Simulation summary

r2SCAN meta-GGA run on Ca2CdO3 in C2/c finished: theoretical density = 4.94 g/cm^3, energy above the convex hull of competing phases = -1 meV atom⁻¹, cohesion energy = 4.87 eV/atom
r2SCAN meta-GGA run on AgBiMo4O14 in I4 finished: theoretical density = 4.65 g/cm^3
r2SCAN meta-GGA run on ScSnF7 in Imma finished: theoretical density = 3.30 g/cm^3, energy above the convex hull of competing phases = 47 meV atom⁻¹, cohesion energy = 4.83 eV/atom
r2SCAN+rVV10 run on YRu3P4 in P-6m2 finished: theoretical density = 7.17 g/cm^3, energy above the convex hull of competing phases = 451 meV atom⁻¹, cohesion energy = 5.35 eV/atom, Fermi-level density of states = 0.41 per eV per atom